## RbPN2 (Fd-3m)
HSE06+BSE results
real part of the complex refractive index at 589 nm with excitonic effects: 2.119

## TlIn2NpBr6 (No. 146)
r2SCAN+U results
VBM offset between the two spin channels: 0.37 eV
width of the fully spin-polarized energy window above the CBM: 0.43 eV

## AlB4N3P2 (No. 42)
LDA results
average electron effective mass: 0.45 m_e

## Sc2RuPd (P4/mmm), on the lattice of Sc2RuNi
HSE06 results
remark: doubtful: differences from other cells or methods may come from unequal k-meshes, smearings or other settings
lowest zone-center optical phonon frequency (negative if imaginary): 146.2 cm⁻¹